| formula | space group | case | method | remark | result | measured |
|---|---|---|---|---|---|---|
| zinc-blende gallium phosphide | - | at 300 K | DFT-r2SCAN | - | κ_lat 100 W/m-K; phonon thermal conductivity of the isotopically pure crystal 110 W/m-K; polycrystalline lattice thermal conductivity (100 nm grain size) 23 W/m-K; lattice thermal diffusivity 57 mm²/s; constant-volume heat capacity 1.78 MJ/(m³ K); heat-capacity-weighted anharmonic linewidth (% of frequency) 0.59 | thermal conductivity 75.2 W/(m K) (cubic, 298 K) |
| SnSrBaGe | Amm2 | - | DFT-r2SCAN | - | Ba 5p electron count per atom (filled states) 6.0; mean energy of the filled barium 5p states measured from the Fermi level -14.10 eV; Sn 5s electron count per atom (filled states) 1.6; mean energy of the filled tin 5s states measured from the Fermi level -7.29 eV; Sn 5p electron count per atom (filled states) 3.5; mean energy of the filled tin 5p states measured from the Fermi level -2.08 eV | - |
| C20H30N2O6P2 | P-1 | - | r²SCAN+rVV10 | - | elastic stiffness constant C45 1.8 GPa; elastic stiffness constant C46 0.1 GPa; elastic stiffness constant C56 3.8 GPa | - |
| SnPd9Sc2 | P4/mmm | - | DFT-r2SCAN | - | unscreened Drude plasma frequency ħω_p 3.59 eV; minimum unscreened ħω_p over polarizations 3.10 eV; α_s (opaque sample) 42 %; VLT (10 nm film) 14 %; hyperbolic bandwidth 0.00 eV; average imaginary part of the interband relative permittivity (800–2500 nm) 29 | - |
| YScO4 | Cm | temperature: 300 | DFT-r2SCAN | - | r2SCAN-BTE phonon thermal conductivity at room temperature, maximised over all directions 13.66 W/m-K; isotropic average of the lattice thermal conductivity tensor at room temperature without isotopic disorder (phonon Boltzmann equation, r2SCAN meta-GGA) 12.19 W/m-K; Γ_4ph/Γ_total of heat-carrying phonons at room temperature (r2SCAN, BTE) 3.3 %; phonon mean-free-path at a normalised accumulated thermal conductivity of 0.5 at room temperature (Peierls–Boltzmann equation, r²SCAN) 32.7 nm; κ_L along a at room temperature (BTE, r2SCAN) 13.64 W/m-K; b-axis κ_l at room temperature obtained by solving the BTE with the r²SCAN functional 11.69 W/m-K | - |
| Mo2V4Ti3 | C2/m | - | DFT-r2SCAN | - | enthalpy of formation -0.04 eV/atom | - |
| Ir3HfB4 | P63/m | - | r²SCAN with spin–orbit coupling | The undoped crystal's own electrons and holes change the coefficient by 10 μV/K or more up to 10²¹ per cm³ at 300 K, up to 10²¹ at 600 K and up to 10²¹ at 900 K, and the second set's often at heavier doping and lower temperature too. Those values, of which some even have their sign reversed, hang on the overlap, and on giving electrons and holes the same relaxation time. r2SCAN can close a real gap. HSE06 gives these bands no gap | Seebeck coefficient along a at zero doping and T = 300 K -10 μV K⁻¹; Seebeck coefficient along a at zero doping and T = 600 K -14 μV K⁻¹; Seebeck coefficient along a at zero doping and T = 900 K -18 μV K⁻¹; c-axis Seebeck coefficient α_c (undoped, T = 300 K) 8 μV K⁻¹; c-axis Seebeck coefficient α_c (undoped, T = 600 K) 12 μV K⁻¹; c-axis Seebeck coefficient α_c (undoped, T = 900 K) 11 μV K⁻¹ | - |
| red lead | Pbam | point defect Br_{O} (3-fold site), 1 in 16 | DFT-HSE06 | doubtful: it relaxed to a cell whose proportions differ from the given one's by over 8% | calculated largest gap near E_F 1.312 eV; calculated E_gap (HOMO-LUMO) 0.000 eV | undoped Pb3O4 (P42/mbc): band gap 2.1 eV (diffuse reflectance spectroscopy) |
| IrSc2Mg | - | (110)-oriented film, about 9 Å thick (on the ordered crystal's own axes), with Ru for the outermost Ir | mBEEF | - | work function 3.75 eV | - |
| Ag3NbTe2S2 | Cmm2 | - | DFT-r2SCAN | signs depend on the cell's orientation | second harmonic generation (SHG) coefficient d31 15.5 pm/V; second harmonic generation (SHG) coefficient d33 -14.5 pm/V; second harmonic generation (SHG) coefficient d32 -0.29 pm/V | - |
| AuBaSeF | Cmme | - | DFT-r2SCAN | - | distance to the convex hull 0.0 meV/atom; cohesive energy of the solid 4.46 eV/atom; density 7.59 g cm⁻³; DFT+SOC formation energy -2.236 eV/atom | - |
| Al3Ga2Ag8 | C2/m | - | DFT-r2SCAN | - | unscreened Drude plasma frequency ħω_p 4.75 eV; minimum unscreened ħω_p over polarizations 4.46 eV; ħω of the lowest plasmon 10.68 eV; LSPR quality factor −ε′/ε″ (λ = 633 nm) 0.40; α_s (opaque sample) 31 %; VLT (10 nm film) 18 % | - |
| V4SrO10 | P-1 | transition: Curie | HSE06 fit to orders | - | θ_CW (HSE06, fit to magnetic configurations) 1 K | - |
| Ga2Zn2O5 | R3m | - | DFT-r2SCAN | - | enthalpy of formation -1.84 eV/atom | - |
| Ca4MgO5 | I4/m | - | SevenNet-l3i5 (machine-learned potential) | - | lowest zone-center optical phonon frequency (negative if imaginary) -113.7 1/cm | - |
| MoO2(TeO3) | P21/c | - | DFT-HSE06 | - | calculated smallest direct gap 3.96 eV; calculated band gap with SOC 3.89 eV; calculated direct gap E_g,dir with spin-orbit coupling included 3.94 eV | - |
| Tl2TeBr4 | I4/mmm | - | Pollmann-Büttner model on r²SCAN+rVV10, with the ions' screening | - | direct-exciton E_B with ionic screening included 0.2684 eV; phonon-screened direct exciton radius 3.8 Å | - |
| HfZrO4 | Pc | Sr on Hf's site next to interstitial H, an ordered alloy | DFT-HSE06 | the host may rearrange around Sr_Hf–H_i(+1) | binding energy of the complex ((Sr_{Hf}-H_{i})^{+} formed from Sr_{Hf}^{0} + H_{i}^{+}, positive if bound) 0.30 eV | - |
| V2ZrMgO6 | P1 | - | r²SCAN+U | - | net magnetization 0.00 μ_B/atom | - |
| AgSbTe3 | C2/m | - | r²SCAN+rVV10 | - | calculated bandgap energy 0.00 eV | - |
| Sn2Mg4La | P42/mnm | - | DFT-r2SCAN | - | enthalpy of formation -0.41 eV/atom | - |
| NbMn2S6 | C2/m | - | r²SCAN+rVV10 | - | local magnetic moment on Mn 2.78 μB; local magnetic moment on Nb -0.22 μB | - |
| ScLaGe3 | P63/mmc | - | DFT-r2SCAN | - | K_0 80 GPa | - |
| GaIr5Mg2B2 | P4/mbm | - | DFT-r2SCAN | - | imaginary part of the interband dielectric function at 3 eV 12; imaginary part of the interband dielectric function at 5 eV 9.8 | - |